## hexagonal Al<sub>2</sub>Hf<sub>3</sub>Nb<sub>2</sub>Zr [No. 187], (21-30) surface
DFT (r2SCAN) results
surface energy per unit area: 2.0 J/m^2